Calculated properties

When triclinic C7H14MnO12 [P-1, No. 2] is calculated with r2SCAN + spin-orbit coupling, the magnetocrystalline anisotropy energy is 0.0056 meV per magnetic atom.